First-principles data

PBE gives Zr3Al (space group Pm-3n) a unit-cell volume (8 atoms) of 170.3 Å³ and a volume per atom of 21.29 Å³.
MACE-MPA-0+D3(BJ) (machine-learned potential) gives SnGeSiN4 (space group P21/m) a unit-cell volume (Z = 2) of 183.4 Å³.
r2SCAN predicts that Ti4Rh4AsP3 (space group P-43m) has a unit-cell volume of 191.3 Å³ and a number of atoms in the cell of 12.
PET-MAD-S 1.6+D3(BJ) (machine-learned potential) gives C10F4N4S4 (space group P21/c) a unit-cell volume of 634.8 Å³ and a number of atoms in the cell of 44.
PBE predicts that FeRh4Al3 (space group Im-3m) has a unit-cell volume (16 atoms) of 216.0 Å³.
HSE06+D3 gives WO2F2 (space group Pmc21) a unit-cell volume of 189.0 Å³ and a number of formula units Z of 2.
PBEsol gives MgCdTe2 (space group Pm) a unit-cell volume (8 atoms) of 270.9 Å³ and a volume per atom of 33.86 Å³.
r2SCAN predicts that Cd4Sb4AsP3 (space group C2) has a unit-cell volume (48 atoms) of 1425 Å³.
PET-OMAD-S (machine-learned potential) predicts that MgHg2S3 (space group Cmc21) has a unit-cell volume (Z = 4) of 582.6 Å³.
EAM (force field) predicts that FePtNi2 (space group Pmma) has a unit-cell volume (8 atoms) of 93.21 Å³ and a volume per atom of 11.65 Å³.
r2SCAN predicts that Zr2Os3Ir (space group R-3m) has a unit-cell volume (hexagonal axes, 18 atoms) of 302.0 Å³ and a volume per atom of 16.78 Å³.
MACE-MPA-0 (machine-learned potential) gives NbMo3N4 (space group P-6m2) a unit-cell volume (8 atoms) of 81.93 Å³ and a volume per atom of 10.24 Å³.
rigid-ion Morse (force field) gives SnSiO4 (space group Cmmm) a unit-cell volume of 121.0 Å³ and a number of formula units Z of 2.
MACE-MPA-0+D3(BJ) (machine-learned potential) gives CdZnO2 (space group Pmc21) a unit-cell volume of 113.6 Å³, a number of atoms in the cell of 8 and a volume per atom of 14.20 Å³.
r²SCAN+rVV10 gives ScTi5N6 (space group C2/m) a unit-cell volume of 232.6 Å³ and a number of formula units Z of 2.
r2SCAN predicts that Pd3Nb2Se8 (space group Pbam) has a unit-cell volume of 607.5 Å³ and a number of atoms in the cell of 26.
HSE06 gives CdTl4Sb4Se (space group R3m) a unit-cell volume (hexagonal axes, 30 atoms) of 1069 Å³ and a volume per atom of 35.63 Å³.
r²SCAN+U predicts that La2NiMnO6 (space group P21/c) has a unit-cell volume (20 atoms) of 233.6 Å³.
r2SCAN predicts that SrZrF6 (space group Fm-3m) has a unit-cell volume (Z = 4) of 696.5 Å³ and a volume per atom of 21.76 Å³.
PET-MAD-S 1.6 (machine-learned potential) predicts that Ge7SiC4 (space group P3m1) has a unit-cell volume of 180.6 Å³ and a number of atoms in the cell of 12.
PBEsol predicts that BaTiIrIn (space group F-43m) has a unit-cell volume (16 atoms) of 329.9 Å³ and a volume per atom of 20.62 Å³.
RPBE predicts that BiNbN2Cl2 (space group Cmmm) has a unit-cell volume (Z = 2) of 236.5 Å³.
EAM (force field) predicts that TiW2 (space group I4/mmm) has a unit-cell volume of 98.13 Å³ and a number of formula units Z of 2.
LDA gives hexagonal GaTe (space group P63/mmc) a unit-cell volume of 234.2 Å³ and a number of formula units Z of 4.